Computed values

1. As2CrMn (Pnnm): r2SCAN atomic volume 17.1 Å3/atom
2. GePb3S3Se (Pmmm): HSE06 atomic volume 25.6 Å3/atom